r2SCAN+SOC predicts that a neutral scandium-on-tin antisite in trigonal intermetallic Sc₃Pt₂Sn₃ (P31m, trigonal) (24-atom cell) has a N(E) within ~0.4 eV of EF of 0.462 states/eV per atom.
r2SCAN+rVV10 predicts that triclinic C₂₀H₃₄N₄O₈Pd (P1̄, triclinic) has a m*_DOS (electrons) of 19 m_0, an effective density of states at the conduction band edge at 300 K of 2e+21 cm⁻³, an E_CB2 − E_CB1 of 1.01 eV, a hole density-of-states effective mass of 18 m_0, a NV (300 K) of 1.9e+21 cm⁻³ and an energy offset between the first and second valence bands of 0.24 eV.
r2SCAN with HSE06 band edges gives the arsenic vacancy in monoclinic titanium iridium bismuth arsenide (Ti₂Ir₂BiAs) (Pm, monoclinic) (site 1b at 0.62 0.5 0.39) (remark: further charges may be stable) a luminescence band width at 300 K for capture of an electron by the defect with charge 0 of 0.19 eV.
r2SCAN meta-GGA gives cubic intermetallic Ir₂NiGa (Fm3̄m, cubic) a Ga 4p orbital occupancy per atom of 2.4 and a normalized first moment of the occupied Ga 4p projected density of states about EF of -4.90 eV.
HSE06 hybrid DFT predicts that monoclinic copper manganese chloride (CuMnCl₅) (C2/c, monoclinic) has a computed E_gap of 0.9 eV.
MS-B86bl predicts that an iridium substitutional on ruthenium (14-fold site) in tetragonal intermetallic CaNb₂Ru₃ (P4/mmm, tetragonal) (1 in 12) has a N(E) within ~0.4 eV of EF of 0.774 states/eV per atom.
r2SCAN meta-GGA gives monoclinic intermetallic InGa (P2₁/m, monoclinic) a C11 of 72.1 GPa, a C12 of 43.5 GPa, a C13 of 33.9 GPa, a C22 of 59.7 GPa, a C23 of 37.5 GPa and a C33 of 80.4 GPa.
r2SCAN+rVV10 predicts that P63/mmc Co(0001) on F-43m InAs(110) has a shortest distance across the interface of 2.39 angstrom and a dipole-induced potential shift at the interface of 0.75 eV.
DFT (PBEsol) predicts that NaAg3C4N4S4 (P1) has a V/N of 18 A^3/atom.
r2SCAN+U gives double perovskite TiNiLa₂O₆ a phonon free energy at 50 K of 59 meV atom⁻¹, a phonon free energy at 100 K of 57 meV atom⁻¹, a phonon free energy at 200 K of 47 meV atom⁻¹, a phonon free energy at 298 K of 29 meV atom⁻¹, a phonon free energy at 600 K of -65 meV atom⁻¹ and a phonon free energy at 1000 K of -245 meV atom⁻¹.
r2SCAN+rVV10 gives AlSiS3 (P-31m) an upper limit of the phonon spectrum of 625 1/cm, a mean phonon frequency of 293 1/cm, a Debye temperature from the mean lattice vibrational frequency of 562 K, a largest gap in the phonon spectrum of 56 1/cm, a zero-point vibrational energy (ZPVE) of 54.5 meV atom⁻¹ and a specific heat at constant volume at 298 K of 0.687 J/(g K).
r2SCAN+rVV10 predicts that orthorhombic CuTe(001) on a cubic ScPt(110) substrate, lattice match 4 has a work per unit area to separate the interface into two free surfaces of 1.15 J/m^2, a shortest distance across the interface of 2.83 angstrom and a contact potential difference Φ(CuTe) − Φ(ScPt) of 0.980 eV.